Simulation summary

As measured, NbN (phase not stated) has a Sommerfeld coefficient of 2.6 mJ/(mol K²) (low-temperature specific heat). We ran PBEsol with the coupling to phonons on epsilon-NbN (space group No. 194) and found that its electronic specific heat coefficient γ is 0.84 mJ/(mol K²).